Computed values

monoclinic Ca3AuSn3 (C2/m, no. 12) | r2SCAN meta-GGA | cell volume (Z = 4) 772.5 Å³ | volume per atom 27.59 Å³